DFT results

Calculations on monoclinic C₁₀H₁₀I₂N₂Pd in C2/m with HSE06+BSE yield an optical gap (lowest bright exciton) of 2.256 eV.
With r2SCAN, we obtain for trigonal RhPd₂Be₃ in P3̄m1 a formation energy of -0.66 eV/atom.
Calculations on F_Se in trigonal Mo₂SeS₃ in P3m1 (in the growth that favours it most) with r²SCAN+rVV10 with HSE06 band edges (remark: further charges may be stable) yield a defect formation energy at mid-gap of 1.17 eV.
With r2SCAN, we obtain for cubic V₆CoAu in Pm3̄ a perceptual lightness L* of 85, an a* (CIELAB colour) of -1, a CIE b* of 6 and a chroma (C*ab) of 6.
With r2SCAN, we obtain for tetragonal Pt₅AgAs in P4/mmm a volume per atom of 16.2 Å^3/atom.
Calculations on cubic TiCoCuIn in F4̄3m with LAK yield a volume per atom of 15.0 Å^3/atom.
With r2SCAN, we obtain for monoclinic Li₂IrO₃ in C2/c (no spin) a volume per atom of 8.8 Å^3/atom.
With r²SCAN+U, we obtain for Mn3O(PO4)3 in P21/m a Mn 3d PDOS at EF (states/eV/Mn atom) of 0.17, a P 3p PDOS at EF (states/eV/P atom) of 0.002 and an O 2p PDOS at EF (states/eV/O atom) of 0.096.
Calculations on tetragonal Ag₂Zn₃ThTe₂O₁₂ in I4₁/acd with r2SCAN yield a bulk modulus K of 120 GPa.
With HSE06, we obtain for N_O in monoclinic Nd(SO₄)(OH) in P2₁/c (site 4e at 0.2 0.07 0.95) (remark: 4f levels left out) a (+3/+2) defect level above the top of the valence band of 0.66 eV, a (+3/+2) defect level below the bottom of the conduction band of 6.72 eV, a (+2/+1) defect level above the top of the valence band of 1.77 eV, a (+2/+1) defect level below the bottom of the conduction band of 5.61 eV, a (+1/0) defect level above the top of the valence band of 2.09 eV and a (+1/0) defect level below the bottom of the conduction band of 5.29 eV.
With r²SCAN+rVV10, we obtain for tetragonal BaScPt in P4/nmm a magnitude of the Sc quadrupole coupling constant of 8.37 MHz and a highest NQR transition frequency for Sc of 1.79 MHz.
With r²SCAN with HSE06 band edges, we obtain for K_Ba in double perovskite Ba₂ScSbO₆ (remark: further charges may be stable) an emission linewidth at 300 K for electron capture by the 0 charge state of 0.55 eV.
With r²SCAN+U, we obtain for triclinic TiNb₂O₅ in P1 a volume per atom of 11.9 Å^3/atom.
With r²SCAN+U, we obtain for monoclinic Ca₆Ni₅O₁₅ in P2₁ a me* (DOS) of 8.2 m_0, a CB effective density of states at 300 K of 5.8e+20 cm^-3, an energy separation to the next conduction band of the same spin of 0.01 eV, an effective mass (holes) of 39 m_0, a hole DOS effective mass of 16 m_0 and a valence-band effective DOS at 300 K of 1.6e+21 cm^-3.
Calculations on orthorhombic BaLaAgS₃ in Cmcm (-3% uniaxial strain along [001]) with MACE-MPA-0 (machine-learned potential) yield a volume per atom of 26.3 Å^3/atom.
Calculations on TiAu2Zn in P4/mmm with PBEsol yield a formation energy of -0.36 eV/atom.
With r2SCAN, we obtain for trigonal SrMg₂FeH₈ in P3̄m1 (at 300 K) a median MFP of heat-carrying phonons of 33 nm, a median group velocity of heat-carrying phonons of 3.3 km/s and a median lifetime of the phonons responsible for heat conduction of 10 ps.
Calculations on the (100) surface of tetragonal K₂CdSiTe₄ in I4̄2m (8.5 Å film) with EV93 yield a conduction band minimum below the vacuum level of 3.16 eV.
With HSE06, we obtain for orthorhombic LaScPt₂ in Amm2 (on the lattice of LaYPt2) a min. optical phonon freq. at Γ (imag. as negative) of 36.81 cm⁻¹.
With r²SCAN+rVV10, we obtain for tetragonal CaSnAs in P4/nmm an unscreened intraband plasma energy of 4.37 eV, a lowest unscreened intraband plasma energy over electric-field directions of 1.97 eV, a position of the lowest plasmon resonance of 14.09 eV, a solar-weighted absorptance of an optically thick sample of 53 % and a spectral width of the indefinite-permittivity range of 0.40 eV.
With PBEsol, we obtain for trigonal NaLi₂AcSb₂ in P3̄m1 a c13 of 20.67 GPa, a c33 of 73.22 GPa, a c44 of 34.43 GPa, a Poisson's ratio νH in the Hill approximation of 0.189, a longitudinal wave speed cL in a polycrystal of 3.842 km/s and a speed of sound (shear waves, polycrystal) of 2.380 km/s.
With r2SCAN, we obtain for rhombohedral NaPb₂RhO₆ in R3 a σ_abs/V for a small spherical nanoparticle in water at λ = 400–700 nm of 15 μm²/μm³ and a σ_abs/V for a small spherical nanoparticle in water at λ = 700–1350 nm of 9.0 μm²/μm³.
With PBEsol, we obtain for rhombohedral Fe₃Sn₂ in R3̄m a density of 8.71 g/cm3, an E_hull (compound itself excluded from the hull) of 19 meV atom⁻¹ and a DOS at the Fermi level of 0.52 per eV per atom.
With r²SCAN+rVV10, we obtain for HfN(100) (Fm3̄m)/BaS(100) (Fm3̄m) a shortest distance across the interface of 2.76 Å and an interface dipole potential of 0.276 eV.
With r2SCAN, we obtain for cubic Er₂RuIr in Fm3̄m a density of 13.82 g/cm3, an E_hull (compound itself excluded from the hull) of -17 meV atom⁻¹ and a DOS at the Fermi level of 0.43 per eV per atom.
Calculations on orthorhombic Nb₂NiSeS₄ in Cmcm with r²SCAN+rVV10 yield an ε″ (interband, 0.5 eV) of 8.0, an ε″ (interband, 0.75 eV) of 9.3, an ε″ (interband, 1 eV) of 7.0, an ε″ (interband, 1.25 eV) of 9.7, an ε″ (interband, 1.5 eV) of 12 and an ε″ (interband, 2 eV) of 14.
With r2SCAN, we obtain for tetragonal Hf₄ZrN₅ in I4/m an absolute reflectance anisotropy between polarizations at 633 nm of 1 points, a mean interband contribution to Im ε between 800 and 2500 nm of 16.1, a spectrally averaged (700–1350 nm) volume-normalised absorption of a small nanosphere in water of 0.6 μm² per μm³ and a spectrally averaged (400–700 nm) volume-normalised absorption of a small nanosphere in water of 67.5 μm² per μm³.
Calculations on Cl on O's site in amorphous ZrSiO4 (mean over sites) with HSE06 (remark: this method missed its lab check; a learned potential made the glass; only 1 of 6 sites gave a value) yield an Et − EV, vertical transition 0 → -1 of 5.30 eV and a vertical defect level below Ec, charge state 0 to -1 of 0.35 eV.
With r²SCAN+U+rVV10, we obtain for K3NaV2Cl9 in C2/m a hole eff. mass (17° from [101]) of 3.4 m_0 and a hole effective mass along the b axis of 23 m_0.
With r²SCAN+rVV10, we obtain for monoclinic SnGe₂Se₃ in P2₁/m a theoretical Eg (direct) of 0.88 eV and a theoretical electronic band gap Eg with SOC included of 0.58 eV.
With r2SCAN, we obtain for the (210) surface of cubic TiVTc₂ in Fm3̄m a surface energy per unit area of 3.17 J/m2.
Calculations on monoclinic LaBi₃Ti₃O₁₂ in Pc with r²SCAN, static, by perturbation theory yield a largest zero-frequency second-harmonic coefficient d for co-polarized fields of 8.99 pm/V and a static Kurtz–Perry effective NLO coefficient dKP of 4.27 pm/V.